DFT results

Compound  Symmetry  System  Functional  Remark  Result
KThCl5  No. 15  -  r2SCAN+rVV10  -  hole mass (along b) 5.5 m_e; hole mass (at 4° from a) 10 m_e; hole mass (at 4° from the normal to the ab plane) 49 m_e
K2CaCd2Te4  No. 12  -  r2SCAN  -  mean distance from the K site to its 10 nearest neighbours 3.829 Å
La7GeP5  C2/m  -  r2SCAN+rVV10  the magnetic order is undecided  largest atomic moment 0.06 μB; magnetisation 0.03 T; size of the spin polarisation at Fermi level 1 %
Nb5Ni  No. 65  +2% equibiaxial strain in (001)  MACE-MPA-0 (machine-learned potential)  -  lowest optical phonon at the zone centre (negative if imaginary) 83.11 cm⁻¹
SrGaH5  No. 216  -  HSE06  without LO-TO splitting  highest zone-center phonon 1881 cm⁻¹
CsCaIBr2  I4/mcm  -  r2SCAN+rVV10  -  nearest neighbours (Ca–Br) 2.86 Å; nearest neighbours (Ca–I) 3.11 Å; nearest neighbours (Cs–Br) 3.75 Å
Hf3FeRh2  P4/mmm  -  AM05  doubtful: it includes the strain energy of another functional's geometry  formation energy -0.67 eV per atom
YRhTe  F-43m  -  r2SCAN  -  largest longitudinal e 0.13 C/m²; largest longitudinal d 1.4 pC/N; largest shear d 2.4 pC/N; size of hydrostatic d 0.0 pC/N; largest longitudinal g 8.2 mV m/N; largest thickness coupling k2 0.1 %